Zr4SnS10 (zirconium tin sulfide) (C2/m); GFN1-xTB (tight binding) (remark: doubtful: it relaxed to a cell whose proportions differ from the given one's by over 8%); mean atomic volume: 21 Å³/atom